Calculated properties

We ran r2SCAN shifted to the HSE06 gap with spin–orbit coupling on ytterbium dihydride (YbH$_2$) (Pnma) and found that its refractive index at 589 nm (along a) is 4.51, its refractive index at 589 nm (along b) is 4.28 and its refractive index at 589 nm (along c) is 4.65. When C$_4$H$_{16}$Fe$_3$N$_4$Se$_4$ (C2/c) is calculated with r2SCAN+rVV10 shifted to the HSE06 gap, the refractive index at 589 nm (along b) is 2.27, the refractive index at 589 nm (at 14° from c) is 2.48 and the refractive index at 589 nm (at 45° from a) is 2.64. We ran r2SCAN+U+rVV10 shifted to the HSE06 gap on CoTeO4 (P2/m) and found that its refractive index at 589 nm (nearly perpendicular to the bc plane) is 1.88, its refractive index at 589 nm (along b) is 2.13 and its refractive index at 589 nm (at 4° from c) is 2.16. We ran r2SCAN shifted to the HSE06 gap on LiAuF2 (R-3m) and found that its refractive index at 589 nm (across c) is 2.67 and its refractive index at 589 nm (along c) is 1.95.